At the DFT-r2SCAN level, monoclinic Na3O6PdZn2 (space group C2/m) shows a DOS(EF) of 0.61 per eV per atom. According to DFT-r2SCAN, La5Rh3 (space group P-1) has a DOS(EF) of 0.71 per eV per atom. At the DFT-r2SCAN level, cubic Ru4Sn4Sr3 (space group I-43m) shows a DOS(EF) of 0.67 per eV per atom. At the DFT-r2SCAN level, monoclinic NiP4 (space group P21/c) shows a DOS(EF) of 0.46 per eV per atom. According to DFT-r2SCAN, hexagonal As4Co6Zn (space group P-6m2) has a DOS(EF) of 0.41 per eV per atom. According to DFT-r2SCAN, monoclinic Nb2PdS5 (space group C2/m) has a DOS(EF) of 0.26 per eV per atom. At the DFT-r2SCAN level, tetragonal BaO4Pd2 (space group I41/a) shows a DOS(EF) of 0.46 per eV per atom. According to DFT-r2SCAN, tetragonal La4ScZn (space group P4/mmm) has a DOS(EF) of 1.03 per eV per atom. According to DFT-r2SCAN, Ba3Au4Sn4 (space group Immm) has a DOS(EF) of 0.57 per eV per atom. At the DFT-r2SCAN level, V4GeC2As (space group P-6m2) shows a DOS(EF) of 0.69 per eV per atom. According to DFT-r2SCAN, tetragonal InP2Pd7Te2 (space group I4/mmm) has a DOS(EF) of 0.26 per eV per atom. According to DFT-r2SCAN, orthorhombic AuPtY (space group Cmcm) has a DOS(EF) of 0.49 per eV per atom.